Crystal  Space group  Case  Method  Frequency of the lowest Γ-point optical mode (negative values denote imaginary frequencies) [1/cm]
AsF3  Pna21  at 4.5 GPa  rVV10  49.72
InSc2N  P63/mmc  -  PET-OMat-S (machine-learned potential)  56.87
TeOBr2I2  C2/m  cell parameters taken from WOBr2I2  r2SCAN+rVV10  26.19
VCu2MgTe4  I-42m  cell parameters taken from MgCu2SnTe4  PET-OMat-S (machine-learned potential)  56.14
Ni2IrTa  P4/mmm  -  DFT-PBEsol  122.5
Hf4N  Pm-3m  -2.25% [001] uniaxial strain  DFT (r2SCAN)  105.9
Zn4OTe3  P-43m  +3% biaxial strain in the (001) plane, other dimensions held  DFT-PBEsol  54.37
Sc2Al3  P4/m  -  hybrid DFT (HSE06)  122.1